First-principles data

Bi<sub>3</sub>S<sub>4</sub> (space group R-3m) by r²SCAN, for the best-conducting or the mean polarisation (remark: above a zero of ε1 at 1.31 eV that is too damped to count) → lowest plasmon resonance energy (max-conductivity or avg. polarization) 17.15 eV
TaGe (space group Pnma) by r²SCAN, for the best-conducting or the mean polarisation (remark: above a zero of ε1 at 1.35 eV that is too damped to count) → lowest plasmon resonance energy (max-conductivity or avg. polarization) 20.21 eV
Ba<sub>3</sub>CuZn<sub>3</sub> (space group C2/m) by r²SCAN, for the best-conducting or the mean polarisation → lowest plasmon resonance energy (max-conductivity or avg. polarization) 8.98 eV
Pr<sub>2</sub>WC<sub>2</sub> (space group P4<sub>2</sub>/mnm) by r²SCAN, for the best-conducting or the mean polarisation (remark: above a zero of ε1 at 0.46 eV that is too damped to count) → lowest plasmon resonance energy (max-conductivity or avg. polarization) 15.40 eV